Computed values

With DFT (r2SCAN), we obtain for TaCoNi2 (space group Cmcm, No. 63) a unit cell volume (16 atoms) of 190.6 Å³.

Calculations on CsInS2 (space group R-3m, No. 166) with MACE-MPA-0 (machine-learned potential) yield a unit cell volume (hexagonal axes, 12 atoms) of 332.6 Å³.